| crystal | symmetry | system | experiment | functional | remark | result |
|---|---|---|---|---|---|---|
| D022 tantalum trialuminide | - | - | - | r2SCAN | - | phonon energy at 50% accumulation of the 77 K electrical resistivity 19 meV |
| zincblende Ge0.5Si0.5 | - | small hole polaron | - | r2SCAN | no self-trapped carrier was found | polaron binding energy 0.00 eV |
| PtNi7 | Cmmm | - | - | MEAM (force field) | - | arithmetic mean of the Voigt and Reuss shear moduli 89.27 GPa; Young's modulus (Voigt–Reuss–Hill average) 232.4 GPa; ν (Hill average) 0.302; polycrystalline longitudinal elastic wave velocity vl 5.351 km s⁻¹; transverse elastic wave velocity in the polycrystal 2.850 km s⁻¹; ΘD (elastic) 420.7 K |
| Hf2Nb4Ge6Sb5Te | P4/nmm | - | - | r2SCAN | - | mean atomic volume 20 Å³/atom |
| Fe4Ni3 | P6/mmm | - | - | r2SCAN | - | m(Ni) 0.76 μ_B |
| perovskite manganese metatitanate(001) surface | - | - | - | r2SCAN | - | surface energy γ 1.2 J m-2 |
| CsNaMnCl4 | P21/m | - | - | r²SCAN+U+rVV10 | - | energy above the ground-state hull 90 meV atom⁻¹; D_calc 2.86 g/cm^3 |
| Sr2Ga | C2/m | - | - | r2SCAN | - | electric field gradient asymmetry η at the gallium nucleus 0.23 |
| KScTeSe | R3m | - | - | r²SCAN+rVV10 | - | vibrational free energy at 50 K 24 meV atom⁻¹; vibrational free energy at 100 K 19 meV atom⁻¹; vibrational free energy at 200 K -4 meV atom⁻¹; vibrational free energy at 298 K -38 meV atom⁻¹; vibrational free energy at 600 K -188 meV atom⁻¹; vibrational free energy at 1000 K -445 meV atom⁻¹ |
| NiPt6Al | Fmmm | - | - | r2SCAN | - | zz component of the Ni electric-field-gradient tensor in its principal axis system 1.49 ×10²¹ V/m²; unsigned quadrupole coupling constant (QCC) of Ni 5.82 MHz; highest-frequency Ni NQR line 3.06 MHz; zz component of the Al electric-field-gradient tensor in its principal axis system -1.13 ×10²¹ V/m²; electric field gradient asymmetry η at the aluminum nucleus 0.38 |
| Cs3HTe | Pm-3m | - | - | r²SCAN+rVV10 shifted to the HSE06 gap | - | direct absorption onset at α = 10 μm⁻¹ 3.46 eV; α_dir(589 nm) 0.00 per μm; theoretical maximum power conversion efficiency of a 0.5 μm thick solar cell from direct absorption 2.8 % |
| amorphous Ge21In19Te60 | - | - | - | r²SCAN with HSE06's shift | a learned potential made the glass; this method failed a lab check: Tauc gap, between like materials | calculated Eg (Tauc) 0.648 eV |
| C11H12BrClN2O2 | P-1 | - | - | r²SCAN+rVV10 | - | C 2p PDOS per atom integrated over occupied states 2.7; occupied C 2p band center relative to the valence band maximum -4.88 eV; H 1s PDOS per atom integrated over occupied states 0.6; occupied H 1s band center relative to the valence band maximum -6.25 eV; O 2p PDOS per atom integrated over occupied states 4.8; occupied O 2p band center relative to the valence band maximum -3.65 eV |
| MgV2Rh3 | P4/mmm | - | - | HISS | - | calculated band gap 0.0 eV |
| Sb2CrO2S3 | I4/mmm | - | - | r2SCAN | - | frequency of the lowest Γ-point optical mode (negative values denote imaginary frequencies) 38.28 1/cm |
| NbTa2W3 | P4/mmm | - | - | PET-MAD-S 1.6 (machine-learned potential) | - | frequency of the lowest Γ-point optical mode (negative values denote imaginary frequencies) 68.68 1/cm |
| ScIn(PO4)2 | I-4m2 | - | - | HSE06 | - | calculated Eg (direct) 5.95 eV; calculated energy gap including spin-orbit interaction 5.95 eV |
| NbMn4Al | F-43m | - | - | MACE-MPA-0 (machine-learned potential) | - | arithmetic mean of the Voigt and Reuss shear moduli 77.64 GPa; Young's modulus (Voigt–Reuss–Hill average) 206.1 GPa; single-crystal elastic constant C11 288.8 GPa; single-crystal elastic constant C12 154.4 GPa; single-crystal elastic constant C44 85.50 GPa; ν (Hill average) 0.328 |
| VCrB4 | Immm | - | - | r2SCAN | - | log-log slope of magnetic moment versus volume 3.13; K 224 GPa |
| RaGa2Br8 | C2/m | - | - | r²SCAN+rVV10 | - | Ga 4s PDOS per atom integrated over occupied states 0.9; occupied Ga 4s band center relative to the valence band maximum -7.07 eV; Ga 4p PDOS per atom integrated over occupied states 1.6; Br 4p PDOS per atom integrated over occupied states 5.4; occupied Br 4p band center relative to the valence band maximum -1.29 eV |
| ZrNi2Si2 | I4/mmm | - | - | r2SCAN | - | near-Fermi-level density of states (DOS, window half-width ≈ 0.4 eV) 0.576 states/eV per atom |
| YRhTe | F-43m | negative charge carriers (e⁻) | - | HSE06 + SOC | - | Seebeck coefficient α for a doping density of 1e+18/cm³ at 900 K -526 uV/K; Seebeck coefficient α for a doping density of 1e+19/cm³ at 900 K -445 uV/K; Seebeck coefficient α for a doping density of 1e+20/cm³ at 900 K -271 uV/K; Seebeck coefficient α for a doping density of 1e+21/cm³ at 900 K -117 uV/K |
| Pd(SO4)2 | C2/m | - | - | r²SCAN+rVV10 | - | second-order elastic constant C11 23.1 GPa; second-order elastic constant C12 14.2 GPa; second-order elastic constant C13 11.0 GPa; second-order elastic constant C22 19.5 GPa; second-order elastic constant C23 16.7 GPa; second-order elastic constant C33 130 GPa |
| YBi(PO4)2 | I-4m2 | Bi_Y | - | r²SCAN with HSE06 band edges | further charges may be stable | emission linewidth at room temperature for hole capture by the -4 charge state 0.58 eV |
| half-Heusler HfRhAs(110) surface | F-43m | 10.6 Å film | - | r²SCAN+SOC | - | WF 3.9 eV |
| Ta4V2Si5 | Ibam | - | - | r2SCAN | - | Ta 5d partial density of states at the Fermi level per eV per Ta atom 0.71; V 3d partial density of states at the Fermi level per eV per V atom 1.09; Si 3p partial density of states at the Fermi level per eV per Si atom 0.095 |
| Cu2AlSe2S | Cc | - | - | r2SCAN | - | bulk resistivity times mean free path along the axis where the product is largest 32.6 ×10⁻¹⁶ Ω m² |
| ordered SrNiGe0.5Si0.5 | P4mm | - | - | r2SCAN | - | D_calc 4.543 g/cm^3; mean nearest-neighbor separation 2.604 Å; lattice constant a 4.034 Å; length of lattice vector c 8.834 Å; mean Ni-site bond distance (CN = 4) 2.316 Å |
| Immm CsS(011) on top of F-43m GaAs(110) | - | - | - | r²SCAN+rVV10 with HSE06 band edges | - | valence band offset (CsS relative to GaAs) -0.271 eV; conduction band offset (CsS relative to GaAs) 1.13 eV |
| La3Y2LuSb3P3 | Cm | - | - | r2SCAN | - | frequency of the lowest Γ-point optical mode (negative values denote imaginary frequencies) 76.77 1/cm |
| ZrCu | Cm | - | ZrCu (amorphous): bulk modulus 121.5 GPa (ultrasonic velocity) | r2SCAN | - | log-log slope of magnetic moment versus volume 11.0; K 124 GPa |
| V4MnFe3(214) surface | P4/mmm | - | - | r2SCAN | - | WF 4.0 eV |